Computed values

Within r²SCAN, Zn3Hf2O7 (#36) is found to have a r2SCAN Boltzmann-transport lattice thermal conductivity κl along the best-conducting direction at 300 K of 3.47 W/mK.